{"compound": "Pd3Cu3Au2", "space_group": "Cmmm, No. 65", "system": "(001)-plane biaxial strain: +2%, cell clamped out of plane", "method": "EAM (force field)", "ΔE vs. the undeformed cell [meV/atom]": 11.09, "avg. in-plane stress (+ = tension) [GPa]": 5.971}
{"compound": "Al2VO(BO3)2", "space_group": "R32, No. 155", "method": "r2SCAN+U", "zz component of the Al electric-field-gradient tensor in its principal axis system [×10²¹ V/m²]": -3.26, "ηQ(Al)": 0.00, "Al quadrupolar coupling constant CQ (absolute value) [MHz]": 11.6, "highest zero-field quadrupole resonance frequency of the Al nuclei [MHz]": 3.47, "zz component of the V electric-field-gradient tensor in its principal axis system [×10²¹ V/m²]": 2.63, "ηQ(V)": 0.00}
{"compound": "beta-acetonitrile (C2H3N)", "method": "r2SCAN+D3(BJ)", "effective mass of electrons [m_e]": 1.20}
{"compound": "fergusonite LuNbO4", "space_group": "C2/c", "system": "holes", "method": "r2SCAN + spin-orbit coupling", "Seebeck coefficient (1e+18 cm⁻³ doping, 600 K) [μV/K]": 763, "Seebeck coefficient (1e+19 cm⁻³ doping, 600 K) [μV/K]": 565, "Seebeck coefficient (1e+20 cm⁻³ doping, 600 K) [μV/K]": 368, "Seebeck coefficient (1e+21 cm⁻³ doping, 600 K) [μV/K]": 188}
{"compound": "V5Mn4Ru", "space_group": "P4/mmm, No. 123", "method": "r²SCAN", "zz component of the Ru electric-field-gradient tensor in its principal axis system [×10²¹ V/m²]": 2.54, "ηQ(Ru)": 0.00, "Ru quadrupolar coupling constant CQ (absolute value) [MHz]": 28.2, "highest zero-field quadrupole resonance frequency of the Ru nuclei [MHz]": 8.47}
{"compound": "Ni5(PO4)4", "space_group": "P-1, No. 2", "method": "r2SCAN+U", "effective mass of electrons [m_e]": 24.00}
{"compound": "In2S3", "space_group": "R-3c", "method": "r²SCAN", "maximum directional lattice thermal conductivity at room temperature from the Boltzmann transport equation with r2SCAN [W/(m·K)]": 4.44}
{"compound": "GaAl3O6", "space_group": "P-1, No. 2", "method": "r²SCAN", "strongest infrared line wavenumber [cm-1]": 623, "band strength A of the most intense IR absorption [km/mol]": 1392, "sum of infrared (IR) band intensities [km/mol]": 7372, "highest longitudinal-optic (LO) polar mode frequency [cm-1]": 911}
{"compound": "Ti7Ta8CoC16", "space_group": "P-1", "system": "(1-31) surface, no spin", "method": "r²SCAN", "vacuum work function [eV]": 3.85}
{"compound": "Ta3Nb", "space_group": "P4/mmm", "method": "r²SCAN", "λ at the reflectance dip [nm]": 560, "reflectivity at the bottom of the spectral dip [%]": 38}
{"compound": "Au(001)/Ta2C(01−11) interface", "method": "r2SCAN+rVV10", "ideal work of separation [J m⁻²]": 3.33, "work of adhesion (lesser of the work of separation and twice the metal surface energy) [J m⁻²]": 2.79, "contact angle θ [°]": 0, "interfacial distance [Å]": 2.00}
{"compound": "NiCrF6", "space_group": "R-3", "method": "r²SCAN", "remark": "not the ground state", "magnetic moment [Bohr magnetons per atom]": 0.50}
{"compound": "Ni4PdCu", "space_group": "C2/m, No. 12", "method": "r²SCAN", "C46 [GPa]": -0.5}
{"compound": "AuPSe4", "space_group": "P-1, No. 2", "method": "r2SCAN+rVV10", "mh* (14° from b*) [m_e]": 1.0, "hole effective mass along a direction 17° from [10−1] [m_e]": 1.6, "hole effective mass mh* at 26° from [100] [m_e]": 3.0}
{"compound": "Ca4Pd4Ga3", "space_group": "C2/c", "method": "r²SCAN", "Pd–Ga nearest-neighbor distance [Å]": 2.50, "Ca–Pd nearest-neighbor distance [Å]": 2.99}
{"compound": "BaTeO4", "space_group": "I4_1/a, No. 88", "method": "r²SCAN", "E_hull [meV/atom]": 56, "E_coh [eV atom⁻¹]": 4.50, "ρ [g/cc]": 5.34, "formation energy per atom including spin-orbit coupling [eV atom⁻¹]": -1.882}
{"compound": "ordered RuGa0.5Al0.5", "space_group": "P4/mmm, No. 123", "method": "r²SCAN", "Ru-4d N(EF) per eV per Ru atom": 1.47, "Ga-4s N(EF) per eV per Ga atom": 0.007, "Ga-4p N(EF) per eV per Ga atom": 0.14, "Al-3p N(EF) per eV per Al atom": 0.15}
{"compound": "Tl3Mn2UTe6", "space_group": "C2/m, No. 12", "method": "r2SCAN+rVV10", "magnetic moment [Bohr magnetons per atom]": 0.00}
{"compound": "Cr2Ni9Sb", "space_group": "P4/mmm, No. 123", "method": "r²SCAN", "m(Cr) [μ_B]": 2.58}
{"compound": "ScNi4P3", "space_group": "P4/mmm, No. 123", "system": "(1 0 2) surface plane", "method": "the study of adsorption in HSE06+D4 (starting from r2SCAN's structures)", "hydrogen adsorption energy E_ads at the HSE06-D4 level [eV]": 0.24, "energy of adsorption of CO from the D4-corrected HSE06 hybrid functional [eV]": -1.44, "E_ads(H) − E_ads(CO) (HSE06+D4) [eV]": 1.68}
{"compound": "Y4O4Se3", "space_group": "Amm2", "method": "r²SCAN", "ΔE(VB1–VB2) [eV]": 0.22}
{"compound": "FrBi(CO3)2", "space_group": "C2/c, No. 15", "method": "r2SCAN shifted to the HSE06 gap", "long-wavelength index of refraction": 1.76, "ε∞": 3.10, "n at 589 nm": 1.79, "double refraction at long wavelengths": 0.083, "birefringence (λ = 589 nm)": 0.086, "Abbe no.": 42}
{"compound": "LiZnPO4", "space_group": "Pna21", "system": "electrons", "method": "r2SCAN + spin-orbit coupling", "Seebeck coefficient (1e+18 cm⁻³ doping, 600 K) [μV/K]": -503, "Seebeck coefficient (1e+19 cm⁻³ doping, 600 K) [μV/K]": -307, "Seebeck coefficient (1e+20 cm⁻³ doping, 600 K) [μV/K]": -131}
{"compound": "AgBi(IO3)4", "space_group": "Cc, No. 9", "method": "r2SCAN+rVV10", "mean net atomic charge of Ag from Bader analysis [e]": 0.76, "mean net atomic charge of Bi from Bader analysis [e]": 2.16, "mean net atomic charge of I from Bader analysis [e]": 2.69, "mean net atomic charge of O from Bader analysis [e]": -1.14}